First-principles data

At the r2SCAN meta-GGA level, Zn$_{3}$Pt$_{4}$Ta (space group #123) shows a nearest-neighbour Pt–Zn distance of 2.65 Å and a nearest-neighbour Ta–Pt distance of 2.80 Å.
At the r²SCAN+U level, WCuBa$_{2}$O$_{6}$ (space group #139) shows a nearest-neighbour W–O distance of 1.91 Å, a nearest-neighbour Cu–O distance of 2.00 Å and a nearest-neighbour Ba–O distance of 2.79 Å.
At the r2SCAN meta-GGA level, Zn$_{3}$Pd$_{2}$Mg$_{3}$ (space group #63) shows a nearest-neighbour Pd–Zn distance of 2.56 Å, a nearest-neighbour Mg–Zn distance of 2.74 Å and a nearest-neighbour Mg–Pd distance of 2.77 Å.
At the r2SCAN meta-GGA level, MoZr$_{2}$Mg (space group #123) shows a nearest-neighbour Zr–Mo distance of 2.87 Å and a nearest-neighbour Mg–Zr distance of 3.13 Å.
According to r2SCAN meta-GGA, CaAu4Al2 (space group I4/mmm) has an Al–Al nearest-neighbor distance of 2.72 Å, an Au–Au nearest-neighbor distance of 2.78 Å and a nearest-neighbour Ca–Au distance of 2.88 Å.
At the r²SCAN+rVV10 level, MgTlSbCl$_{6}$ (space group #149) shows a nearest-neighbour Mg–Cl distance of 2.51 Å, a nearest-neighbour Sb–Cl distance of 2.66 Å and a nearest-neighbour Tl–Cl distance of 3.15 Å.
At the r²SCAN+rVV10 level, CuBaSi (space group #129) shows a nearest-neighbour Cu–Si distance of 2.38 Å and a nearest-neighbour Ba–Si distance of 3.33 Å.
According to r2SCAN meta-GGA, Mg2RhIr (space group Cm) has a nearest-neighbour Rh–Ir distance of 2.63 Å, a nearest-neighbour Mg–Rh distance of 2.67 Å and a nearest-neighbour Mg–Ir distance of 2.69 Å.
At the r²SCAN+rVV10 level, sodium tetrachlorogallate (space group #19) shows a nearest-neighbour Ga–Cl distance of 2.18 Å and a nearest-neighbour Na–Cl distance of 2.77 Å.
At the r2SCAN meta-GGA level, In$_{8}$Ba$_{3}$Ge$_{3}$ (space group #71) shows a nearest-neighbour In–Ge distance of 2.83 Å, an In–In nearest-neighbor distance of 2.95 Å, a nearest-neighbour Ba–Ge distance of 3.43 Å and a nearest-neighbour Ba–In distance of 3.62 Å.
At the r²SCAN+rVV10 level, TmTe3 (space group Cmcm) shows a Te–Te nearest-neighbor distance of 3.03 Å and a nearest-neighbour Tm–Te distance of 3.13 Å.
At the r2SCAN meta-GGA level, Co$_{6}$LaSi$_{4}$ (space group #187) shows a nearest-neighbour Co–Si distance of 2.31 Å and a nearest-neighbour La–Si distance of 2.97 Å.
At the r2SCAN meta-GGA level, RhCr$_{3}$As$_{4}$ (space group #10) shows a nearest-neighbour Rh–As distance of 2.53 Å and a nearest-neighbour Cr–As distance of 2.54 Å.
According to r2SCAN meta-GGA, Rb2KWO3F3 (space group Fmm2) has a nearest-neighbour W–O distance of 1.76 Å, a nearest-neighbour W–F distance of 1.98 Å, a nearest-neighbour K–F distance of 2.51 Å and a nearest-neighbour Rb–O distance of 3.00 Å.
At the r2SCAN meta-GGA level, Sn$_{3}$Ni$_{4}$MgY$_{2}$ (space group #115) shows a nearest-neighbour Ni–Sn distance of 2.43 Å, a nearest-neighbour Mg–Ni distance of 2.54 Å and a nearest-neighbour Y–Ni distance of 3.24 Å.
According to r²SCAN+rVV10, LaSbSe (space group #44) has a Sb–Sb nearest-neighbor distance of 2.96 Å and a nearest-neighbour La–Se distance of 3.06 Å.